First-principles data

At the r2SCAN+rVV10 level, AuBi₂Sr (space group Cmcm, #63) shows a formation energy of -0.53 eV atom⁻¹. According to DFT-r2SCAN, Mg₂Sb₂Zn (space group P3m1, #156) has an elastic stiffness constant C11 of 92.3 GPa, an elastic stiffness constant C12 of 37.0 GPa, an elastic stiffness constant C13 of 23.8 GPa, an elastic stiffness constant C33 of 86.7 GPa, an elastic stiffness constant C44 of 12.7 GPa and an elastic stiffness constant C14 of -4.5 GPa.